Calculated properties

Compound  Space group  Case  Method  Surface quasiparticle ionisation energy (IE) from G_0W_0 [eV]  Surface EA (G0W0) [eV]
olivine-type Cd2GeO4  Pnma  (100) surface, atoms: as cut  G0W0 from r²SCAN, with the vacuum from r²SCAN  6.22  2.97